Computed values

Y2Hf2O5Se2 (I4/mmm) / r2SCAN meta-GGA / bulk modulus 123 GPa
Nb2GaC(0001)/Ge2Sb2Te5(0001) stack / r2SCAN+rVV10 (remark: this method failed a lab check: work of separation) / work of separation 2.52 J/m²
La3ZnGaSe7 (P63) / r2SCAN+rVV10 / quadrupole coupling size (Zn) 43.7 MHz / highest NQR line (Zn) 13.1 MHz / field gradient Vzz (Ga) -0.165 ×10²¹ V/m² / field gradient's asymmetry (Ga) 0.00 / quadrupole coupling size (Ga) 0.681 MHz / highest NQR line (Ga) 0.341 MHz
Fe3Ni4 (I4/mmm) / r2SCAN meta-GGA / plasma frequency 5.91 eV / rms Fermi velocity 4.59 ×10⁵ m/s / resistivity times mean free path 9.59 ×10⁻¹⁶ Ω m² / lowest plasma frequency 5.90 eV / highest plasma frequency 5.93 eV / resistivity times mean free path along best axis 8.56 ×10⁻¹⁶ Ω m²
NbIr4Al5 (P4/mmm) / r2SCAN meta-GGA / width of hyperbolic range 0.00 eV / mean interband ε2 from 800 to 2500 nm 30
Sc2Pd6B (R-3m) / r2SCAN meta-GGA / resistivity times mean free path along worst axis 28.5 ×10⁻¹⁶ Ω m²
La4Cu5As8 (Amm2) / r2SCAN meta-GGA / states at the Fermi level 0.15 per eV per atom
CrRh5Pt2 (I4/mmm) / r2SCAN meta-GGA / states at the Fermi level per eV per atom of its element (Cr 3d) 0.72 / states at the Fermi level per eV per atom of its element (Rh 4d) 0.99 / states at the Fermi level per eV per atom of its element (Pt 5d) 0.69
C9H7FO2S (P-1) / r2SCAN+rVV10 / energy of formation -0.17 eV/atom
ZnSiSe3 (R-3) / HSE06+D3(BJ) / volume 20.1 Å³/atom
amorphous Al60Si40 oxynitride with 27% N / r2SCAN+rVV10 (remark: a learned potential made the glass) / electronic dielectric constant 3.00 / static dielectric constant 7.92
Ba2Cd2As3 (C2/m), at 300 K / r2SCAN+rVV10 / median free path (heat carriers) 36 nm / median speed (heat carriers) 1.9 km/s / median lifetime (heat carriers) 17 ps
ScAl2N3 (Imm2) / GGA-PBEsol / energy of formation -1.51 eV/atom
La2PdAg3Sn4 (P-4m2) / r2SCAN meta-GGA / states at the Fermi level 0.43 per eV per atom
Ba2ZnSe3 (Pnma) / r2SCAN+rVV10 / energy above hull 0.0 meV/atom / cohesive energy 4.26 eV/atom / density 5.42 g/cm³
CuZn (P213), (201) surface / r2SCAN meta-GGA / work function 4.64 eV
Y2CuPdO6 (P21/c) / r2SCAN+U / nearest neighbours (Cu–O) 1.93 Å / nearest neighbours (Pd–O) 2.00 Å / nearest neighbours (Y–O) 2.26 Å
CaBeF4 (I41/a) / r2SCAN shifted to the HSE06 gap / refractive index at long wavelengths 1.44 / electronic permittivity 2.07 / refractive index at 589 nm 1.45 / birefringence at long wavelengths 0.004 / birefringence at 589 nm 0.004 / Abbe number 130; vs measured: CaBeF4 (I41/amd): refractive index = 1.393 (at 589 nm, greatest principal value)
HgSn2Se3 (R3m) / HSEsol / energy of formation -0.35 eV/atom
Mn3FeCo2Ni6 (Pmm2), using the Mn3FePt2Ni6 cell parameters / HSE06 hybrid DFT / net moment 1.90 μB/atom
Lu4PdGa12 (Im-3m) / r2SCAN meta-GGA / plasma energy 3.5 eV / root mean square Fermi speed 0.68 ×10⁶ m/s / states of both spins at Fermi level 0.18 per eV per atom / electron phonon coupling lambda 0.28 / transport electron phonon coupling 0.28 / phonon energy below which half of the transport coupling lies 14 meV
MgTaRu2 (Fm-3m) / r2SCAN meta-GGA / theoretical band gap 0.00 eV
Y2FeCo3Si4 (P-4m2), recoil-free γ-ray resonance absorption by iron-57 / r2SCAN meta-GGA / isomer shift against α-iron (Fe) 0.07 mm/s / quadrupole splitting (Fe) -0.15 mm/s / field gradient Vzz (Fe) -0.90 ×10²¹ V/m² / field gradient's asymmetry (Fe) 0.00
FeSe(0 0 1) surface (P4/nmm) / r2SCAN meta-GGA / surface energy 0.04 J/m2